Computed values

Calculations on KPbCrF6 (P-31c, No. 163) with r2SCAN+U yield a formation enthalpy of -2.89 eV/atom.

Calculations on amorphous 70TeO2-30B2O3 (mol%) with r2SCAN+rVV10 (remark: a learned potential made the glass; this method failed its lab check; its conductivities tend to be low) yield a thermal conductivity (Allen-Feldman, 100 K) of 0.287 W m⁻¹ K⁻¹, a thermal conductivity (Allen-Feldman, 150 K) of 0.362 W m⁻¹ K⁻¹, a thermal conductivity (Allen-Feldman, 200 K) of 0.414 W m⁻¹ K⁻¹, a thermal conductivity (Allen-Feldman, 250 K) of 0.452 W m⁻¹ K⁻¹, a thermal conductivity (Allen-Feldman, 400 K) of 0.521 W m⁻¹ K⁻¹ and a thermal conductivity (Allen-Feldman, 500 K) of 0.547 W m⁻¹ K⁻¹.

With r2SCAN, we obtain for YMgIr (Pnma, No. 62) a per-atom electron population of the occupied Y(4d) states of 2.1, a normalized first moment of the occupied Y 4d projected density of states about E_F of -2.55 eV, a per-atom electron population of the occupied Ir(5d) states of 8.5 and a normalized first moment of the occupied Ir 5d projected density of states about E_F of -2.40 eV.

With r2SCAN, we obtain for BaAg2SnS3Se (P1, No. 1) a harmonic mean of the directional hole effective masses of 0.447 mₑ.